{"formula": "wurtz-stannite Ag2CdSiS4", "case": "F_S defect, site 2a at 0 0.39 0.87", "xc": "HSE06", "transition level above valence band (+1/-1) [eV]": 1.75, "transition level below conduction band (+1/-1) [eV]": 0.45}
{"formula": "BiCuOSe", "sg": "P4/nmm", "case": "Bi on Cu's site", "xc": "r2SCAN with HSE06 band edges", "remark": "further charges may be stable", "transition level above valence band (+2/+1) [eV]": 1.13, "transition level below conduction band (+2/+1) [eV]": 0.00, "transition level above valence band (+1/0) [eV]": 1.13, "transition level below conduction band (+1/0) [eV]": 0.00}
{"formula": "orthopyroxene magnesium metagermanate", "case": "F_O defect, site 8c at 0.03 0.69 0.49", "xc": "HSE06", "transition level above valence band (+1/-1) [eV]": 4.27, "transition level below conduction band (+1/-1) [eV]": 0.73}
{"formula": "wurtzite ZnO", "sg": "P63mc", "case": "Zn vacancy", "xc": "HSE06", "transition level above valence band (+2/+1) [eV]": 0.34, "transition level below conduction band (+2/+1) [eV]": 2.19, "transition level above valence band (+1/-1) [eV]": 0.48, "transition level below conduction band (+1/-1) [eV]": 2.05, "transition level above valence band (-1/-2) [eV]": 1.05, "transition level below conduction band (-1/-2) [eV]": 1.47}
{"formula": "ordered Cd0.5Zn0.5Te", "sg": "R3m, No. 160", "case": "Cr_Zn defect", "xc": "r2SCAN+rVV10 with HSE06 band edges", "remark": "further charges may be stable", "transition level above valence band (+1/0) [eV]": 0.25, "transition level below conduction band (+1/0) [eV]": 1.44, "transition level above valence band (0/-1) [eV]": 1.17, "transition level below conduction band (0/-1) [eV]": 0.51}
{"formula": "rutile tin dioxide", "case": "Ni_Sn defect", "xc": "r2SCAN with HSE06 band edges", "transition level above valence band (0/-1) [eV]": 1.99, "transition level below conduction band (0/-1) [eV]": 0.85, "transition level above valence band (-1/-2) [eV]": 2.55}
{"formula": "ordered Hf0.5Zr0.5O2", "sg": "Pc, No. 7", "case": "Si_Hf-Mg_Hf pair, an ordered alloy", "xc": "HSE06", "remark": "some electrons of Mg_Hf–Si_Hf(-4) may be the host's own; Mg_Hf–Si_Hf(-4) may not be converged", "transition level above valence band (-2/-4) [eV]": 5.27, "transition level below conduction band (-2/-4) [eV]": 0.31}
{"formula": "AgIn3P2Se2", "sg": "P-4m2, No. 115", "case": "O_P defect", "xc": "HSE06", "transition level above valence band (+1/0) [eV]": 0.85, "transition level below conduction band (+1/0) [eV]": 0.09}
{"formula": "Sr2ScGaS5", "sg": "Cmc21, No. 36", "case": "H_i defect", "xc": "r2SCAN with HSE06 band edges", "transition level above valence band (+1/-1) [eV]": 2.27, "transition level below conduction band (+1/-1) [eV]": 0.66}
{"formula": "CsNbB2O6", "sg": "Pmn21, No. 31", "case": "V_B defect", "xc": "r2SCAN with HSE06 band edges", "transition level above valence band (-1/-3) [eV]": 3.24, "transition level below conduction band (-1/-3) [eV]": 1.57}
{"formula": "ordered Mg0.5Cd0.5Se", "sg": "P3m1, No. 156", "case": "H_i defect", "xc": "r2SCAN+rVV10 with HSE06 band edges", "transition level above valence band (+1/-1) [eV]": 1.60, "transition level below conduction band (+1/-1) [eV]": 0.76}
{"formula": "Zn4BeS5", "sg": "I-4m2, No. 119", "case": "N_S defect, site 4f at 0 0.5 0.04", "xc": "r2SCAN with HSE06 band edges", "transition level above valence band (+1/0) [eV]": 0.10, "transition level below conduction band (+1/0) [eV]": 3.65, "transition level above valence band (0/-1) [eV]": 0.20, "transition level below conduction band (0/-1) [eV]": 3.55}
{"formula": "C (carbon)", "sg": "Fd-3m, No. 227", "case": "As_C defect", "xc": "HSE06", "transition level above valence band (+1/0) [eV]": 5.09, "transition level below conduction band (+1/0) [eV]": 0.21}
{"formula": "Ca3Al3NbSi2O14", "sg": "P321", "case": "Al vacancy", "xc": "HSE06", "transition level above valence band (+3/+1) [eV]": 1.11, "transition level below conduction band (+3/+1) [eV]": 4.49, "transition level above valence band (+1/-1) [eV]": 2.09, "transition level below conduction band (+1/-1) [eV]": 3.50, "transition level above valence band (-1/-3) [eV]": 2.12, "transition level below conduction band (-1/-3) [eV]": 3.47}
{"formula": "Ac3Si2S8I", "sg": "C2/c, No. 15", "case": "Si_S defect, site 8f at 0.22 0.43 0.41", "xc": "r2SCAN+rVV10 with HSE06 band edges", "remark": "further charges may be stable", "transition level above valence band (0/-1) [eV]": 2.15, "transition level below conduction band (0/-1) [eV]": 1.86, "transition level above valence band (-1/-2) [eV]": 2.90, "transition level below conduction band (-1/-2) [eV]": 1.10}
{"formula": "NbO2", "sg": "P21/c", "case": "O vacancy, site 4e at 0.12 0.73 0.4", "xc": "r2SCAN with HSE06 band edges", "remark": "further charges may be stable", "transition level above valence band (+1/0) [eV]": 0.60, "transition level below conduction band (+1/0) [eV]": 0.57}
{"formula": "wurtzite AlN", "sg": "P63mc", "case": "Sc on Al's site", "xc": "DD-RSH-CAM", "transition level above valence band (+1/0) [eV]": 0.41, "transition level below conduction band (+1/0) [eV]": 6.06, "transition level above valence band (0/-1) [eV]": 6.41, "transition level below conduction band (0/-1) [eV]": 0.06}
{"formula": "cubic yttrium oxide", "sg": "Ia-3, No. 206", "case": "S_O defect", "xc": "r2SCAN with HSE06 band edges", "remark": "further charges may be stable", "transition level above valence band (+4/+2) [eV]": 0.93, "transition level below conduction band (+4/+2) [eV]": 4.72, "transition level above valence band (+2/0) [eV]": 1.67, "transition level below conduction band (+2/0) [eV]": 3.98}
{"formula": "Ge(SeO3)2", "sg": "P21/c", "case": "interstitial O", "xc": "DD-RSH-CAM", "transition level above valence band (+1/0) [eV]": 1.08, "transition level below conduction band (+1/0) [eV]": 6.73, "transition level above valence band (0/-2) [eV]": 5.53, "transition level below conduction band (0/-2) [eV]": 2.28}
{"formula": "perovskite lanthanum indate", "case": "Sn_In defect", "xc": "DD-RSH-CAM", "remark": "further charges may be stable", "transition level above valence band (+1/-1) [eV]": 5.11, "transition level below conduction band (+1/-1) [eV]": 0.17}
{"formula": "Sc4In2O9", "sg": "P-3c1, No. 165", "case": "Mg_In defect", "xc": "DD-RSH-CAM", "remark": "further charges may be stable", "transition level above valence band (0/-1) [eV]": 1.70, "transition level below conduction band (0/-1) [eV]": 4.81}
{"formula": "Cu2B2SeS3", "sg": "C2", "case": "interstitial H", "xc": "r2SCAN with HSE06 band edges", "transition level above valence band (+1/-1) [eV]": 0.91, "transition level below conduction band (+1/-1) [eV]": 1.66}
{"formula": "thortveitite-type magnesium pyrophosphate", "case": "C_O defect, site 2c at 0 0 0.5", "xc": "DD-RSH-CAM", "transition level above valence band (+2/+1) [eV]": 2.82, "transition level below conduction band (+2/+1) [eV]": 7.29, "transition level above valence band (-1/-2) [eV]": 6.22, "transition level below conduction band (-1/-2) [eV]": 3.89}
{"formula": "rutile germanium dioxide", "sg": "P42/mnm, No. 136", "case": "Mn_Ge defect", "xc": "HSE06", "transition level above valence band (0/-1) [eV]": 2.53, "transition level below conduction band (0/-1) [eV]": 1.23}